Computed values

Calculations on Mg₄LaY (F4̄3m, No. 216) (-4.5% biaxial strain in the (110) plane, other dimensions held) with hybrid DFT (HSE06) yield an electronic density of states near the Fermi level (within about 0.2 eV) of 0.726 states/eV per atom, a strain energy of 36.42 meV per atom and a mean in-plane normal stress in the tension-positive convention of -5.189 GPa.
With DFT (r2SCAN), we obtain for the (1 1 0) surface plane of LaYAgZn (F4̄3m, No. 216) (12.9 Å film) an electronic density of states near the Fermi level (within about 0.2 eV) of 0.897 states/eV per atom.
Calculations on the (010) surface of Ag3SF2 (Immm) (7.3 Å film) with DFT (r2SCAN) yield an electronic density of states near the Fermi level (within about 0.2 eV) of 0.264 states/eV per atom.
Calculations on the (1 0 1) surface plane of ZrNbN (P4/nmm, No. 129) (9.1 Å film) with hybrid DFT (HSE06) yield an electronic density of states near the Fermi level (within about 0.2 eV) of 0.538 states/eV per atom.
Calculations on the (112̄0) surface plane of ScInAl (P6̄m2, No. 187) (11.6 Å film) with DFT (LDA) yield an electronic density of states near the Fermi level (within about 0.2 eV) of 0.606 states/eV per atom.
Calculations on NiAl₂ (P6̄2m, No. 189) (on the lattice of IrAl2) with DFT (LDA) yield an electronic density of states near the Fermi level (within about 0.2 eV) of 0.383 states/eV per atom.
With SCAN+rVV10, we obtain for Ga₂At₃ (I4₁/amd, No. 141) (-0.75% biaxial strain in the (110) plane) (remark: doubtful) an electronic density of states near the Fermi level (within about 0.2 eV) of 0.126 states/eV per atom.
With hybrid DFT (HSE06), we obtain for Sr6IrO (P-31m) (-0.8% uniaxial strain along [0001]) an electronic density of states near the Fermi level (within about 0.2 eV) of 0.552 states/eV per atom, a strain energy of 0.460 meV per atom and a σ_uniaxial (tensile > 0) of -0.494 GPa.